DFT results

- Nb2MoZn6 (space group P-3m1): r2SCAN energy above the convex hull of competing phases 10 meV atom⁻¹, cohesion energy 3.21 eV atom⁻¹
- tetragonal RuRh₂NiAl₄ (space group No. 99), (110) surface, 10.5 Å film: SG4 workfunction 4.8 eV
- α-MoSi₂ (space group No. 139), Co at infinite dilution: r2SCAN (remark: it replaces Mo; with a chemical potential of -1.41 eV for the replaced atom) solution energy relative to the elemental solute 0.69 eV
- C10H6Se2 (space group P-1), at 1.5 GPa: rVV10 mh* (harmonic average over directions) 1.582 mₑ